Calculated properties

r2SCAN meta-GGA run on TaPt6Al (P4/mmm) finished: 5d-projected electron count per Ta site in the occupied bands = 3.7, band center ε_5d − EF of occupied Ta states = -4.51 eV, 5d-projected electron count per Pt site in the occupied bands = 9.0, band center ε_5d − EF of occupied Pt states = -4.08 eV, 3p-projected electron count per Al site in the occupied bands = 2.1, band center ε_3p − EF of occupied Al states = -5.23 eV
r2SCAN meta-GGA run on triclinic Pr2MoTe4O14 (P-1, #2) finished: 5d-projected electron count per Pr site in the occupied bands = 1.1, occupied Pr 5d band center relative to the valence band maximum = -3.07 eV, 4d-projected electron count per Mo site in the occupied bands = 3.4, occupied Mo 4d band center relative to the valence band maximum = -4.00 eV, 5s-projected electron count per Te site in the occupied bands = 1.4, occupied Te 5s band center relative to the valence band maximum = -8.06 eV